Computed values

Crystal & Space group & Functional & Result \\
\hline
tetragonal Pt$_4$Ni$_5$ & I4/mmm & DFT-r2SCAN & unit cell volume (Z = 2) 231.5 Å³ \\
trigonal Sn$_3$ZrHfS$_5$Se$_5$ & P3m1 & PBE+D3(BJ) & volume of the conventional unit cell (Z = 1) 354.6 Å³ \\
triclinic C$_{18}$H$_{12}$F$_3$NO$_3$ & P$\bar{1}$ & r²SCAN+rVV10 & unit cell volume (Z = 2) 727.4 Å³ \\
Sr6Br5Cl7 & Amm2 & r²SCAN+rVV10 & unit cell volume (36 atoms) 1266 Å³ \\
tetragonal In$_2$Ir$_2$Sr & I4/mmm & DFT-r2SCAN & conventional cell volume (Z = 2) 224.7 Å³ \\
orthorhombic ordered Nb$_{0.5}$Ta$_{0.5}$ & Cmmm & mBEEF & volume of the unit cell 69.63 Å³; number of atoms in the cell 4; volume per atom 17.41 Å³ \\
orthorhombic RhB$_2$ & Pmmn & PET-MAD-S 1.6 (machine-learned potential) & conventional cell volume 55.03 Å³; number of atoms in the cell 6 \\
tetragonal ZnPd$_2$Ni$_5$ & I4/mmm & MACE-MPA-0 (machine-learned potential) & unit cell volume (16 atoms) 198.2 Å³ \\
cubic HgY & Pm$\bar{3}$m & DFT-PBEsol & unit cell volume (Z = 1) 49.29 Å³ \\
orthorhombic Mo$_{13}$Nb$_3$ & Amm2 & DFT-PBEsol & unit cell volume (32 atoms) 501.9 Å³ \\
orthorhombic Ba$_3$GeO & Pnma & r²SCAN+rVV10 & unit cell volume 609.9 Å³; number of atoms in the cell 20; volume per atom 30.50 Å³ \\
orthorhombic NiCaGe$_2$ & Cmcm & DFT-r2SCAN & volume of the unit cell (Z = 4) 291.2 Å³ \\
tetragonal NbTlAg$_2$O$_4$ & I$\bar{4}$2m & DFT (LDA) & unit cell volume 246.8 Å³; number of atoms in the cell 16 \\
tetragonal SnP & I4mm & DFT-PBE & unit cell volume 90.53 Å³; number of atoms in the cell 4 \\
trigonal W$_3$RuC$_2$N$_2$ & P3m1 & DFT-PBEsol & conventional cell volume (8 atoms) 81.58 Å³ \\
orthorhombic Y$_3$Ge$_4$ & Cmcm & DFT-r2SCAN & cell volume V 620.5 Å³; number of formula units Z 4; volume per atom 22.16 Å³ \\